## hexagonal Hf2Ir3Zr3 [No. 193]
a learned potential, harmonic, on a structure that the potential relaxed and DFT didn't results
ratio of the lowest phonon gap's upper edge to its lower (1 if there is no gap) by a learned potential: 1
zero-point energy by a learned potential: 23.2 meV per atom
vibrational entropy at 298 K by a learned potential: 320.0 J/(mol K)